Calculated properties

crystal	space group	system	functional	remark	result
ordered Mg0.5Zn0.5Se	#62	-	r2SCAN+rVV10	-	phonon contribution to the entropy (T = 50 K) 11.4 J/(mol K); phonon contribution to the entropy (T = 100 K) 28.0 J/(mol K); phonon contribution to the entropy (T = 200 K) 54.4 J/(mol K); phonon contribution to the entropy (T = 298 K) 72.4 J/(mol K); phonon contribution to the entropy (T = 600 K) 106.0 J/(mol K); phonon contribution to the entropy (T = 1000 K) 131.2 J/(mol K)
Zr3Rh2IrAl3	P-62m	-	r²SCAN	-	formation energy relative to the convex hull 28 meV/atom; E_coh per atom 6.03 eV per atom; density of states at the Fermi energy 0.61 per eV per atom; band value of the electronic specific heat coefficient 12.87 mJ/(mol K²); D_calc 8.05 g/cm^3; SOC-corrected formation energy -0.933 eV per atom
Zn3Cu5La14Sr2O32	#6	-	r²SCAN	-	formation energy relative to the convex hull 34 meV/atom; E_coh per atom 5.93 eV per atom; density of states at the Fermi energy 0.09 per eV per atom; band value of the electronic specific heat coefficient 11.8 mJ/(mol K²); D_calc 6.84 g/cm^3
Pt3RhSr2Si4	#115	-	r²SCAN	-	formation energy relative to the convex hull 22 meV/atom; E_coh per atom 5.45 eV per atom; density of states at the Fermi energy 0.46 per eV per atom; band value of the electronic specific heat coefficient 10.8 mJ/(mol K²); D_calc 9.00 g/cm^3; SOC-corrected formation energy -0.970 eV per atom
β′-RuTa	-	-0.75% uniaxial strain along [001]	PBEsol+DMFT	-	Sommerfeld constant 4.992 mJ/(mol K²)
Ni9ScY2	#166	at 4.5 GPa	PBEsol+DMFT	-	Sommerfeld constant 42.42 mJ/(mol K²)
amorphous Al2O3–Na2O–P2O5–SiO2 (49.1 mol% Al2O3, 22.7 mol% Na2O, 10 mol% P2O5, 18.2 mol% SiO2)	-	-	r2SCAN+rVV10	a learned potential made the glass	phonon entropy S_ph (T = 300 K) 1.95 k_B per atom; zero-point vibrational energy (ZPVE) 88.7 meV/atom
Ga2Pt2La	#139	-	r²SCAN	-	formation energy relative to the convex hull 87 meV/atom; E_coh per atom 5.18 eV per atom; density of states at the Fermi energy 0.64 per eV per atom; band value of the electronic specific heat coefficient 7.50 mJ/(mol K²); D_calc 11.35 g/cm^3; SOC-corrected formation energy -0.967 eV per atom
AuIn2	-	-	r²SCAN	-	volume change on formation from the elements 1.14 %; enthalpy of formation -90.3 kJ/mol; formation energy relative to competing phases -57 kJ/mol; Young's modulus (Y) 62.7 GPa; bulk modulus (K) 67 GPa; isotropic shear modulus G 23 GPa
Au2BaSiSe4	#20	-	a learned potential, harmonic, on a structure that the potential relaxed and DFT didn't	-	upper edge divided by lower edge of the lowest-frequency gap in the phonon spectrum computed with a machine-learning force field (1 without a gap) 1.05; zero-point vibrational energy (ZPVE) from a machine-learning interatomic potential 28.2 meV/atom; S_vib (298 K, MLIP) 329.6 J/(mol K)
amorphous C79H21 (2.171 g/cc)	-	-	r2SCAN+rVV10	a learned potential made the glass	phonon entropy S_ph (T = 300 K) 0.591 k_B per atom; zero-point vibrational energy (ZPVE) 197 meV/atom
NiCoFe2B4	#38	+1% biaxial strain in the (010) plane	PBEsol+DMFT	-	Sommerfeld constant 25.256 mJ/(mol K²)